Q: What does r²SCAN give for crystalline Ta3TiC4/a-HfO2, interfacial oxygen 4.5 nm⁻² (remark: a learned potential made the glass)?
A: The work function of the separated electrode is 7.027 eV.